Crystal, Symmetry, Method, Unit-cell volume (8 atoms) [Å³]
SnGeSe2, Pmn21, DFT (LDA), 189.2